Calculated properties

We ran SevenNet-l3i5 (machine-learned potential) on MgZn2Se3 in Cmc2_1, #36 and found that its cell volume V (Z = 4) is 596.0 Å³.
We ran DFT (r2SCAN) on Be7SiN6 in Pc, #7 and found that its cell volume (28 atoms) is 202.2 Å³ and its volume per atom is 7.220 Å³.
When Ti3HfMn4 in Fmmm is calculated with SevenNet-0 (machine-learned potential), the volume of the conventional unit cell is 903.7 Å³, the number of formula units Z is 8 and the volume per atom is 14.12 Å³.
We ran r2SCAN+rVV10 on Ba4As2Te in Pnma, #62 and found that its unit cell volume (Z = 4) is 1116 Å³.
We ran DFT (PBEsol) on ZrHfS4 in R-3m, #166 and found that its volume of the unit cell (hexagonal axes) is 329.2 Å³ and its number of formula units Z is 3.
We ran DFT (PBEsol) on TiNb2Ga4 in I4/mmm and found that its volume of the unit cell (14 atoms) is 229.0 Å³.
We ran r2SCAN+SOC on Ag2HgSnTe4 in I-42m, #121 and found that its unit cell volume (Z = 2) is 542.9 Å³.
When Al4CSO3 in Cmc2_1, #36 is calculated with DFT (PBEsol), the volume of the conventional unit cell is 486.9 Å³ and the number of formula units Z is 4.
We ran DFT (r2SCAN) on ZrTiAl2 in P4/mmm and found that its volume of the conventional unit cell is 70.60 Å³, its number of formula units Z is 1 and its volume per atom is 17.65 Å³.
We ran DFT (PBE) on In3Ga3Al2As8 in P3m1, #156 and found that its unit-cell volume is 413.9 Å³ and its number of atoms in the cell is 16.
We ran PET-OMat-S (machine-learned potential) on Ba2Ca2MnCoN4 in Cm, #8 and found that its cell volume is 397.1 Å³ and its number of formula units Z is 2.
We ran DFT (r2SCAN) on SrBiO3 in R3 and found that its volume of the unit cell (hexagonal axes) is 473.4 Å³, its number of formula units Z is 6 and its volume per atom is 15.78 Å³.
When Ti2TaAl5 in I4/mmm is calculated with DFT (r2SCAN), the unit cell volume is 253.1 Å³, the number of atoms in the cell is 16 and the volume per atom is 15.82 Å³.
When TiGeO4 in Pmn2_1, #31 is calculated with MACE-MPA-0+D3(BJ) (machine-learned potential), the unit-cell volume (12 atoms) is 120.3 Å³.
We ran DFT (r2SCAN) on wurtzite AlN in P6_3mc, #186 and found that its unit cell volume is 41.54 Å³, its number of atoms in the cell is 4 and its volume per atom is 10.38 Å³.
When RaPa2O6 in P-3m1, #164 is calculated with DFT (r2SCAN), the conventional cell volume (9 atoms) is 137.6 Å³ and the volume per atom is 15.29 Å³.